DFT results

## MgSn2As2 (C2/m)
HSE12s results
cell volume: 240.3 Å³
number of atoms in the cell: 10
volume per atom: 24.03 Å³

## CuMo2O6 (Amm2)
r2SCAN+U results
conventional cell volume (18 atoms): 229.3 Å³

## maucherite Ni11As8
r2SCAN meta-GGA results
unit cell volume: 1014 Å³
number of atoms in the cell: 76

## Al5NP3As (Imm2)
GFN1-xTB (tight binding) results
volume of the unit cell: 389.3 Å³
number of atoms in the cell: 20
volume per atom: 19.47 Å³

## Cr3W6Mo2 (C2/m)
HSE06 hybrid DFT results
volume of the conventional unit cell (Z = 2): 322.8 Å³

## Ag2CdSnSeS3 (P1)
HSE06+D3 results
unit cell volume (8 atoms): 195.5 Å³

## CrNbCN (C2/m)
DFT (PBEsol) results
cell volume (Z = 4): 155.6 Å³

## HfTi3Sn8 (P422)
r2SCAN meta-GGA results
cell volume V: 285.8 Å³
number of formula units Z: 1

## Sn5GeS2Se2Te2 (Cm)
r2SCAN meta-GGA results
unit cell volume (Z = 2): 680.3 Å³
volume per atom: 28.35 Å³

## Ni3Si (Pm-3m)
DFT (PBE) results
cell volume: 43.08 Å³
number of formula units Z: 1

## Ni2AuCuN (P4/mmm)
DFT (PBEsol) results
conventional cell volume (Z = 1): 55.18 Å³
volume per atom: 11.04 Å³

## Ba4PbSeI2 (P2/m)
LAK results
cell volume V: 369.0 Å³
number of formula units Z: 1
volume per atom: 46.12 Å³

## CdHgZnS3 (Cm)
DFT (PBE) results
unit cell volume: 290.6 Å³
number of formula units Z: 2

## NbW3S8 (Pmm2)
r2SCAN+rVV10 results
unit cell volume: 220.7 Å³
number of atoms in the cell: 12

## TiV5C4 (P4/m)
HSE06 hybrid DFT results
unit-cell volume (10 atoms): 92.48 Å³

## HfPtNiIn (F-43m)
MACE-MPA-0 (machine-learned potential) results
unit cell volume: 271.9 Å³
number of atoms in the cell: 16

## anti-ThCr2Si2-type Er2BiO2
CHGNet 0.3.0 (machine-learned potential) results
cell volume: 194.6 Å³
number of formula units Z: 2
volume per atom: 19.46 Å³

## Au3In5Sn3Sb (Amm2)
DFT (PBEsol) results
volume of the unit cell: 613.1 Å³
number of formula units Z: 2

## Ag4InNbS6 (P3)
r2SCAN meta-GGA results
unit cell volume: 253.7 Å³
number of formula units Z: 1

## Ga2PAs (Cm)
PET-MAD-S 1.6 (machine-learned potential) results
volume of the conventional unit cell: 171.9 Å³
number of formula units Z: 2

## Pb6S5Se (P-3m1)
PET-OMAD-S (machine-learned potential) results
unit cell volume (Z = 1): 314.0 Å³

## InB2P3 (R3)
DFT (PBE) results
unit cell volume (hexagonal axes, Z = 6): 582.8 Å³
volume per atom: 16.19 Å³

## Co4GeSi3 (R3)
DFT (PBEsol) results
cell volume (hexagonal axes, 24 atoms): 263.2 Å³

## ScAgSn2Se4 (P1)
PET-OMat-S (machine-learned potential) results
unit cell volume: 606.2 Å³
number of atoms in the cell: 24
volume per atom: 25.26 Å³

## TmFe5Al7 (Imm2)
DFT (PBE) results
volume of the conventional unit cell: 372.1 Å³
number of atoms in the cell: 26

## CaZn5Te6 (P-31m)
r2SCAN+SOC results
unit cell volume: 303.1 Å³
number of formula units Z: 1

## CaO6Cl2 (C2/c)
DFT (PBEsol) results
cell volume (36 atoms): 504.3 Å³

## InGa5Bi6 (P3m1)
r2SCAN+D3(BJ)+SOC results
unit cell volume (12 atoms): 395.8 Å³

## NbFeIrNi (Pmmm)
DFT (PBEsol) results
unit cell volume: 51.90 Å³
number of atoms in the cell: 4

## CsRbNbCl4Br2 (I-4m2)
DFT (PBEsol) results
unit cell volume: 538.8 Å³
number of atoms in the cell: 18
volume per atom: 29.93 Å³

## TaMo7 (P4/mmm)
EAM (force field) results
conventional cell volume (8 atoms): 126.8 Å³

## Y3ScIn2N6 (Pmmm)
DFT (PBEsol) results
unit cell volume (12 atoms): 159.4 Å³